DFT results

DFT-PBEsol predicts that hexagonal InAsS<sub>2</sub> [P-6m2, #187] has a unit-cell volume of 87.18 Å³, a number of atoms in the cell of 4 and a volume per atom of 21.80 Å³. DFT-PBEsol predicts that orthorhombic Y<sub>8</sub>O<sub>5</sub>N [C222, #21] (remark: doubtful: it relaxed to a cell whose proportions differ from the given one's by over 8%) has a unit-cell volume of 446.3 Å³ and a number of formula units Z of 2. optB88-vdW predicts that cubic BAs [F-43m] has a unit-cell volume (8 atoms) of 115.0 Å³. DFT-PBE gives CdHfNSb [P3m1] a unit-cell volume (Z = 1) of 100.6 Å³.